Crystal; Symmetry; System; Functional; Result
KFeCl3; Pnma, No. 62; -; r2SCAN+rVV10; "mass per unit volume 2.92 g/cm³; energy above the lowest-energy combination of other phases -34 meV per atom; cohesive energy 3.61 eV/atom"
TiNiAs; P4/nmm, No. 129; -; r2SCAN+rVV10; net magnetization 0.0 μ_B/atom
Th3GeC2; P63/mmc; wavelength: 633, thickness: 10; PBEsol; "b* value 6; chroma 7; integrated solar absorptance A_sol of an optically flat surface 45 %; luminous transmittance in daylight (10 nm film) 32 %; hyperbolic bandwidth 0.00 eV; reflectance contrast between polarisations at 633 nm 4 points"
perovskite MnVO3; -; double counting: following, kelvin: 600; PBEsol+DMFT at 600 K, paramagnetic; "calculated paramagnetic-phase band gap from dynamical mean-field theory 0.0 eV; max. long-lived local moment mz (DMFT, PM phase) 4.8 μ_B"